Computed values

1. CaLa$_{3}$Se$_{4}$ (space group Cmmm), neutral lanthanum-site vacancy (site 2 of 2), vs. pure elements, 32 atoms/cell: r2SCAN+D3(BJ)-ATM+SOC (remark: doubtful: it includes the strain energy of another functional's geometry) ΔE$_{f}$ 2.2 eV
2. Re6CoPd (space group P-6m2): r2SCAN PDOS(E$_{F}$) of rhenium 5d orbitals per eV per atom of Re 0.41, PDOS(E$_{F}$) of cobalt 3d orbitals per eV per atom of Co 0.91, PDOS(E$_{F}$) of palladium 4d orbitals per eV per atom of Pd 0.14
3. thionyl fluoride (SOF$_{2}$) (space group P2$_{1}$/c): r2SCAN+rVV10 nearest-neighbour S–O distance 1.43 angstrom, nearest-neighbour S–F distance 1.60 angstrom
4. eldfellite-type NaV(SO$_{4}$)$_{2}$, evaluated at temperature T = 300 K: r2SCAN+U median v$_{g}$ of heat-carrying phonons along the κ$_{max}$ direction 2.5 km s⁻¹
5. Ge2O8PaTb (space group I-4m2): r2SCAN shifted to the HSE06 gap n$_{o}$(589 nm) 1.94, refractive index at 589 nm for light polarized along c 2.02
6. SrGa2As2O7 (space group Pnma): r2SCAN V/N 16 A^3/atom
7. potassium iodate (KIO$_{3}$) (space group R3c): r2SCAN formation energy per atom -1.0 eV/atom; vs observed: KIO3 (P1): formation enthalpy = -508 kJ/mol, or -1.05 eV/atom (298 K)
8. Ti2Ir6B (space group Fm-3m): r2SCAN shear elastic modulus 168 GPa, elastic modulus (E) 426 GPa, Poisson ratio 0.27, calculated density 17 g/cm3, bulk modulus B 309 GPa, universal anisotropic index 0.00
9. Sr$_{2}$ScGaS$_{5}$ (space group Cmc2$_{1}$), gallium-site vacancy, under the most favorable growth conditions for the defect: r2SCAN with HSE06 band edges formation energy at the VBM for charge state +3 -0.20 eV, formation energy at the VBM for charge state +2 0.03 eV, formation energy at the VBM for charge state +1 0.39 eV, formation energy at the VBM for charge state 0 1.96 eV, formation energy at the VBM for charge state -1 2.90 eV, formation energy at the VBM for charge state -2 4.58 eV
10. Ba$_{3}$AlP$_{3}$ (space group Cmce): r2SCAN+rVV10 calculated density 4.17 g/cm3, energy above the convex hull of competing phases -35 meV atom⁻¹, cohesive energy E$_{c}$ 4.26 eV/atom
11. bismuth fluoride (BiF$_{3}$) (space group Imm2): r2SCAN+rVV10 nearest-neighbour Bi–F distance 2.18 angstrom
12. Ca$_{2}$YAu$_{2}$ (space group P4/mbm): r2SCAN N(E$_{F}$) including spin-orbit coupling 0.58 per eV per atom